Computed values

Formula	Symmetry	Functional	DMC cohesive energy [eV per atom]
MgB<sub>3</sub>N<sub>3</sub>Se	P-3, No. 147	diffusion Monte Carlo on cohesion (with LDA's fixed nodes)	5.96
Zr(HPO<sub>4</sub>)F<sub>2</sub>	P2, No. 3	diffusion Monte Carlo on cohesion (with LDA's fixed nodes)	5.62
MgBe2Se3	Cmc21	diffusion Monte Carlo on cohesion (with LDA's fixed nodes)	3.82
RbScO<sub>2</sub>	P6<sub>3</sub>/mmc, No. 194	diffusion Monte Carlo on cohesion (with LDA's fixed nodes)	5.53